Cs3BO3 [P63/m] by DFT (PBE) → magnetic moment 0.00 μB/formula unit
V2CSe2 [P-3m1, No. 164] by DFT (r2SCAN) (remark: the magnetic order is undecided) → total spin moment per formula unit 0.00 μB
NaTlSe2 [R-3m] by DFT (r2SCAN) → total magnetic moment per formula unit 0.00 μB
Bi2MgMnS4Cl2 [C2/m, No. 12] by DFT (r2SCAN) → magnetic moment 0.00 μB/formula unit
cubic RbNiF3 [Pm-3m] by DFT (r2SCAN) → magnetic moment 0.00 μB per formula unit
PtXeF6 [P-1] by DFT (r2SCAN) → total spin moment 2.0 μB/formula unit
La2NbO4 [P2/m, No. 10] by DFT (r2SCAN) → net moment per formula unit 0.00 μB
CsPbSb [P3m1, No. 156] by DFT (r2SCAN) → net moment per formula unit 0.00 μB